First-principles data

crystal  space group  theory  result
Cr2SiO4  Fddd  revPBE  volume of the conventional unit cell 659.1 Å³; number of atoms in the cell 56
Nb4W3  Cm  r²SCAN  cell volume V (14 atoms) 237.6 Å³
W2Ta2S7Se  P3m1  HSE06+D3(BJ)  cell volume V (12 atoms) 213.3 Å³
FrMoO3F  Cmm2  r²SCAN+rVV10  cell volume 810.7 Å³; number of atoms in the cell 48; volume per atom 16.89 Å³
HfAuAg  #107  r²SCAN  unit-cell volume (Z = 2) 110.0 Å³
SrSn3S4  #166  LDA  unit-cell volume (hexagonal axes, 24 atoms) 585.0 Å³; volume per atom 24.38 Å³
CsSr3Mg7Al9N16  P1  r²SCAN  conventional cell volume (Z = 1) 449.6 Å³; volume per atom 12.49 Å³
MnP-type NiGe  -  PET-OMAD-S (machine-learned potential)  conventional cell volume (Z = 4) 104.8 Å³